[r2SCAN+rVV10 with HSE06 band edges] HgZn2Se3 (space group Cc), Se-site N (N_Se), Wyck. 4a, frac. coords. 0.14 0.26 0.87, most defect-favoring growth limit: formation energy with Fermi level at valence band top (charge +1) = 4.50 eV, formation energy with Fermi level at valence band top (charge 0) = 3.83 eV, formation energy with Fermi level at valence band top (charge -1) = 3.86 eV
[r2SCAN with HSE06 band edges] a-SiO2–CoTi interface (remark: a learned potential made the glass; doubtful): hole barrier = 5.50 eV
[EAM (force field)] hcp Al (space group P63/mmc), +1.2% shear strain between [1-100] and [0001]: energy relative to the unstrained cell = 0.187 meV/atom, shear stress = 0.297 GPa
[r2SCAN+U] ZnCrP2O7 (space group P-1): formation energy = -2.31 eV per atom
[DFT (r2SCAN)] Ag3Sc(PO4)2 (space group C2/m) (remark: has imaginary modes; without LO-TO splitting): highest zone-center phonon frequency = 1104 cm⁻¹
[DFT (r2SCAN)] LaAu10Al2 (space group Fmmm): mean Bader charge (La) = 1.81 e, mean Bader charge (Au) = -0.59 e, mean Bader charge (Al) = 2.03 e
[RPA@r2SCAN] CuAl4GaO8 (space group R3m): formation energy = -2.77 eV per atom
[M05] La2Br4ICl (space group Amm2), +1.2% shear strain between [010] and [100]: computed smallest direct gap = 4.350 eV